Simulation summary

[r2SCAN] AlNiCo2 in I-4m2, #119: interband ε2 (3 eV) = 10, interband ε2 (5 eV) = 6.1
[HSE06 with spin–orbit coupling] C40 CrSi2 in P6222, electrons: Seebeck coefficient at 900 K (doping 1e+18 per cm³) = -754 μV/K, Seebeck coefficient at 900 K (doping 1e+19 per cm³) = -606 μV/K, Seebeck coefficient at 900 K (doping 1e+20 per cm³) = -410 μV/K, Seebeck coefficient at 900 K (doping 1e+21 per cm³) = -225 μV/K
[HSE06] ZnGaInO4 in P2/m, #10, v_In–Zn_Ga, an ordered alloy (remark: Zn_Ga–v_In(+1) can rearrange into a lower defect; the host may rearrange around Zn_Ga–v_In(+1); a lower state of Zn_Ga–v_In(+1) may be missing; Zn_Ga–v_In can rearrange into a lower defect; the host may rearrange around v_In(0)): binding energy (positive if they attract) (Zn_Ga(+1) + v_In(0) → Zn_Ga–v_In(+1)) = 1.10 eV
[r²SCAN with HSE06 band edges] RhSnS in P21/c, Rh vacancy (remark: further charges may be stable): emission width at 300 K (electron capture at charge +1) = 0.18 eV
[r²SCAN+rVV10] amorphous GaTe (atomic ratio Ga:Te = 12:88) (remark: a learned potential made the glass): density = 5.63 g/cm³
[LDA] WTa in Cmme, #67: calculated band gap = 0.0 eV
[r²SCAN+rVV10] ZnCN3H6I3 in P1, #1: electrons per atom (filled shells, H 1s) = 0.5, band centre from the valence band top (filled shells, H 1s) = -8.53 eV, electrons per atom (filled shells, I 5p) = 5.6, band centre from the valence band top (filled shells, I 5p) = -1.47 eV
[r²SCAN+U] MoWGaO6 in Pc, #7: distance to the next valence band of its spin = 0.15 eV
[r2SCAN] SnAl2O5 in Cmcm, #63: highest mode slope = 6.2 cm-1/GPa, highest mode Gruneisen parameter = 1.31, least Gruneisen parameter of modes from 50 cm-1 = -2.18, bulk modulus = 186 GPa
[r²SCAN+rVV10] K5HCl4 in R-3m: electrons per atom (filled shells, K 3p) = 6.0, band centre from the valence band top (filled shells, K 3p) = -12.73 eV, electrons per atom (filled shells, H 1s) = 1.6, band centre from the valence band top (filled shells, H 1s) = -0.17 eV, electrons per atom (filled shells, Cl 3p) = 5.8, band centre from the valence band top (filled shells, Cl 3p) = -2.36 eV
[r²SCAN+rVV10] Nb2TeSe8 in I422, #97: resistivity times mean free path along worst axis = 948 ×10⁻¹⁶ Ω m²
[r²SCAN+rVV10] Rb3SbSe3 in P213, #198: shear modulus = 7.7 GPa, Young's modulus = 19.7 GPa, Poisson ratio = 0.28, density = 3.97 g/cm³, hydrostatic bulk modulus = 14.7 GPa, universal anisotropy index = 0.03
[r²SCAN with HSE06 band edges] H-type La2Si2O7, C_O center, site 2i at 0.3 0.9 0.98 (remark: further charges may be stable): zero phonon line (electron capture at charge 0) = 3.62 eV, classical barrier to nonradiative capture (electron capture at charge 0) = 0.01 eV
[r2SCAN] Ti2AuGa in Cmmm: electrons per atom (filled shells, Ga 4p) = 2.6, band centre from the Fermi level (filled shells, Ga 4p) = -3.15 eV
[r²SCAN+rVV10] GeVTe3 in R-3, #148: magnetic moment = 0.0 μB/atom
[HSE06+BSE] TeO2 in C2, #5: refractive index at 589 nm with excitons = 2.401 [experiment: TeO2 (phase not stated): refractive index = 2.26 (single crystal, at 630 nm, anomalous Bragg diffraction geometry)]